Ag<sub>3</sub>Te (P6<sub>3</sub>/mmc, No. 194), (0001) surface plane, 4.7 Å thick film by DFT (PBEsol) -> surface electron affinity (EA) 4.04 eV
delafossite CuInO<sub>2</sub>, (01-12) surface plane, O termination above CuIn, from the bulk band edges by hybrid DFT (HSE06) -> surface electron affinity (EA) 3.91 eV
ScInTe3 (Cmc21), (010) surface, ending in Te over Te and In, from the bulk band edges by hybrid DFT (HSE06) -> surface electron affinity (EA) 4.37 eV
Ti2FeNiSb2 (R3m), (01-12) surface, ending in 2 Ti over FeNi, from the bulk band edges by hybrid DFT (HSE06) -> surface electron affinity (EA) 2.76 eV
NiScON (P4/mmm, No. 123), (001) surface plane, ScN termination above NiO, from the bulk band edges by hybrid DFT (HSE06) -> surface electron affinity (EA) 2.11 eV
CaGe<sub>2</sub>As<sub>2</sub> (R-3m, No. 166), ultrathin sheet, layer number N = 1 by HSEsol -> surface electron affinity (EA) 3.56 eV
Na2O2 (P-62m), (11-20) surface, ending in 2 Na over Na and 6 O, from the bulk band edges by hybrid DFT (HSE06) -> surface electron affinity (EA) -0.47 eV
YAgTeS (R-3m, No. 166), (10-14) surface plane, S termination above Ag, from the bulk band edges by r2SCAN+rVV10 -> surface electron affinity (EA) 3.50 eV